crystal	space group	system	functional	remark	result
monoclinic Ba2CuWO6	C2	-	r2SCAN+U	-	average Bader volume per Ba atom 22.4 Å³; average Bader volume per Cu atom 9.0 Å³; average Bader volume per W atom 8.4 Å³; average Bader volume per O atom 13.0 Å³
monoclinic AgGeO(AsO4)	C2/c	-	r2SCAN meta-GGA	-	Vzz at the As nucleus 2.97 ×10²¹ V/m²; ηQ(As) 0.41; magnitude of e²qQ/h at the As site 22.3 MHz; highest zero-field quadrupole resonance frequency of the As nuclei 11.5 MHz
CsMnCdBi2	P42/mmc	-	r2SCAN meta-GGA	-	crystallographic density Dx 6.81 g/cm³; cohesive energy 2.19 eV/atom; density of states at the Fermi level 0.278 per eV per atom
tetragonal AgCu8	I4/mmm	-	HSEsol	-	calculated energy band gap 0.00 eV
monoclinic Na2YNpSe4	P2/m	-	r2SCAN+rVV10	-	E above hull 3 meV/atom; cohesive energy 4.65 eV/atom; crystallographic density Dx 5.51 g/cm³; E_form (SOC) -1.836 eV/atom
trigonal ZnAs2Cl2	P-3m1	-	r2SCAN with the gap of HSE06, with independent particles	-	k (film, λ = 193 nm) 1.43; film refractive index at 193 nm 1.81
monoclinic Ba2Ag2NpS5	C2/m	300 K	r2SCAN+rVV10	-	lattice thermal conductivity κL of an individual 100 nm crystallite along the a axis 0.97 W/m-K; κL ∥ b (within one 100 nm grain) 1.8 W/m-K; intragrain lattice thermal conductivity along c for a grain size of 100 nm 0.72 W/m-K
monoclinic Tl2CuF8	C2/m	-	r2SCAN+U	-	enthalpy of formation -1.96 eV/atom
orthorhombic ZrFe6Ga6	Immm	-	r2SCAN meta-GGA	-	largest site-resolved magnetic moment 2.56 Bohr magnetons; saturation magnetization 0.897 T; absolute spin polarisation at the Fermi level 42 %; ferromagnetic stabilization energy relative to the lowest competing magnetic order 25 meV per magnetic atom
NaErO2	C2/c	Na vacancy, site 4e at 0 0.06 0.25, in the growth that favours it most	r2SCAN with HSE06 band edges	further charges may be stable	formation energy at the VBM for charge state +1 2.90 eV; formation energy at the VBM for charge state 0 2.18 eV; formation energy at the VBM for charge state -1 3.24 eV
palmierite-type Sr3V2O8	-	-3.6% equibiaxial strain in (0001), other strain components zero	r2SCAN meta-GGA	-	lowest zone-centre optic mode frequency (negative when imaginary) 14.23 1/cm; orientationally averaged electronic relative permittivity εr,∞ 3.745; direction-averaged n(0) 1.935; Δn (ne − no) 0.010
CsK3Cl8F4	I4/mmm	-	DFT (PBEsol)	-	effective mass of electrons 0.49 m_0
cubic Sr3Rh4Sn4	I-43m	-	r2SCAN meta-GGA	-	N(EF) with SOC 0.45 per eV per atom
monoclinic EuBiO2(NO3)	Cm	-	r2SCAN meta-GGA	-	average Bader charge of Eu 1.85 e; average Bader charge of Bi 1.88 e; average Bader charge of N 0.82 e; average Bader charge of O -0.91 e
rhombohedral Ba3W2O9	R-3c	free holes	r2SCAN + SOC	The holes are so heavy that they may hop rather than move in bands, which the calculation assumes	Seebeck coefficient (1e+18 cm⁻³ doping, 900 K) 786 μV/K; Seebeck coefficient (1e+19 cm⁻³ doping, 900 K) 588 μV/K; Seebeck coefficient (1e+20 cm⁻³ doping, 900 K) 390 μV/K; Seebeck coefficient (1e+21 cm⁻³ doping, 900 K) 192 μV/K
Cs2Pm2ZrS6	C2/m	-	r2SCAN+rVV10	4f levels left out	E above hull 25 meV/atom; crystallographic density Dx 4.10 g/cm³
monoclinic Ca2CeHfP4	P2/m	-	r2SCAN meta-GGA	-	E above hull 20 meV/atom; cohesive energy 4.98 eV/atom; crystallographic density Dx 4.76 g/cm³; E_form (SOC) -1.473 eV/atom
rhombohedral Sc4MgAgGa2	R-3m	-	r2SCAN meta-GGA	-	unscreened free-electron (Drude) plasma energy 2.52 eV; lowest bulk plasmon energy 13.14 eV; localized surface plasmon resonance quality factor −ε1/ε2 at 633 nm 0.03; solar absorptance of an opaque sample 47 %; visible light transmittance of a 10 nm film 26 %; width of the hyperbolic frequency range 0.00 eV
HfFePt2	I4/mmm	-	r2SCAN + SOC	-	spin magnetization μ₀M 0.53 T
trigonal CsLiGeF6	P312	-	r2SCAN+D3(BJ)	-	enthalpy of formation -2.98 eV/atom
rhombohedral Cd4ZnO5	R3m	-	r2SCAN meta-GGA	-	first-order pressure coefficient of the electronic gap -6.5 meV/GPa; calculated volumetric deformation potential of the energy gap 0.71 eV; calculated volume deformation potential of the minimum direct band gap 0.71 eV; K 109 GPa
Pt/Ga2AsSb (001) contact	-	-	r2SCAN with HSE06 band edges	this method failed a lab check: a barrier's change between two contacts on one III–V crystal; this method failed a lab check: a barrier's change between two nitrides or other such compounds on Si or Ge	n-type Schottky barrier 0.255 eV; p-type Schottky barrier 0.157 eV
tetragonal LaScIn2	P4/mmm	-	r2SCAN meta-GGA	-	shear modulus 24.2 GPa; Young's modulus E 63.8 GPa; Poisson ratio (ν) 0.32; crystallographic density Dx 6.49 g/cm³; K 58.2 GPa; universal anisotropy index (5G_V/GR + KV/KR − 6) 6.4
monoclinic BaAu(SeO3)2	C2/c	-	r2SCAN meta-GGA	-	E above hull 94 meV/atom; cohesive energy 4.00 eV/atom; crystallographic density Dx 5.47 g/cm³; E_form (SOC) -1.241 eV/atom